Simulation summary

DFT-HSE06 run on Cs₂InCrI₂Cl₄ (I4/mmm, no. 139) (remark: another spin order may be lower) finished: total magnetic moment per formula unit = 3.0 μB